Crystal  Symmetry  System  Functional  Color coordinate a*  CIELAB yellow-blue coordinate b*  Chroma √(a*² + b*²)  Solar absorptivity of a planar surface [%]  Visible light transmittance of a film 10 nm thick [%]  Width of the spectral range with hyperbolic behavior [eV]
LiMg₄Cu₄Ge₄  P4̄3m  wavelength: 633, thickness: 10  PBEsol  -10  -26  28  38  50  0.00
MgCuSn  F4̄3m  wavelength: 633, thickness: 10  PBEsol  -3  -31  31  33  41  0.00